First-principles data

We ran r2SCAN on a (001)-oriented Cu₃Si surface (Pmmn, orthorhombic) (top layer Cu, then Si) and found that its direction-averaged surface stress (tensile positive) is 1.5 N/m.
When an I4/mmm Ba₄Sb₂O(001)/C2/c Ba₂ZnO₃(001) junction is calculated with r2SCAN+rVV10, the work of separation is 0.92 J/m^2, the closest atomic contact across the interface is 2.43 Å and the interface dipole (ID) is 1.26 eV.
We ran rSCAN on Li₂SiS₃ (Cc, monoclinic) (remark: doubtful: it includes the strain energy of another functional's geometry) and found that its enthalpy of formation is -1.22 eV/atom.
We ran HSE06 on Sr2CoRuFe2Si4 (C222) and found that its enthalpy of formation is -0.19 eV/atom.
We ran HSE06 on CsNdO2 (P63/mmc) (remark: 4f levels left out) and found that its calculated direct band gap is 4.32 eV and its calculated fundamental gap including spin–orbit effects is 4.20 eV.
When the (11-20) surface of BaCu2Se2 (P-3m1) (6.3 Å film) is calculated with PET-MAD-S 1.6 (machine-learned potential), the specific surface energy is 0.33 J/m^2.
When Cu₂O (Imma, orthorhombic) is calculated with HSE06+SOC, the 600 K intrinsic carrier concentration is 1.9e+16 per cm³ and the 900 K intrinsic carrier concentration is 5.1e+17 per cm³.
We ran r2SCAN on Sr₂Ag₃Sn₄Ge (P4̄m2, tetragonal) and found that its principal EFG component Vzz at the Sr site is -1.86 ×10²¹ V/m², its asymmetry parameter of the electric field gradient at Sr is 0.89, its magnitude of CQ(Sr) is 13.7 MHz, its highest ν_NQR(Sr) is 2.13 MHz, its principal EFG component Vzz at the Ge site is -7.94 ×10²¹ V/m² and its asymmetry parameter of the electric field gradient at Ge is 0.00.
When Sr2Au5Sn3 (Ibam) is calculated with r2SCAN, the calculated density is 10.28 g/cm3, the energy relative to competing phases is 8 meV/atom, the atomisation energy per atom is 3.62 eV/atom and the electronic density of states at the Fermi level N(EF) is 0.37 per eV per atom.
When Tl₂HgBe₂Cl₆ (P1̄, triclinic) is calculated with r2SCAN+rVV10, the dNN(Be–Cl) is 1.97 Å, the dNN(Tl–Cl) is 3.12 Å and the dNN(Tl–Hg) is 3.33 Å.
When a neutral Si interstitial in Y3Ag2Si4 (C2/m) (27-atom cell) is calculated with r2SCAN, the maximum atomic displacement in the host lattice is 1.416 Å.
When Cs₃Sr₂NpO₆ (C2/m, monoclinic) is calculated with r2SCAN+U, the net magnetization is 0.096 T.
When a (0001)-oriented wurtzite LaN surface is calculated with r2SCAN+rVV10 (remark: may be polar), the specific surface energy is 1.02 J/m^2.
When CaCuP2O7 (P21/c) is calculated with BLYP, the lattice parameter a is 5.359 Å, the lattice constant b is 8.231 Å, the c is 13.623 Å and the lattice angle β is 110.61 degrees.
We ran r2SCAN on NiGe (P6₃/mmc, hexagonal) and found that its spectral position of the reflectivity minimum is 630 nm and its reflectivity at the dip is 55 %.
When Y2ZrIr3 (P63/mmc) is calculated with r2SCAN, the density of states at the Fermi level is 0.48 per eV per atom.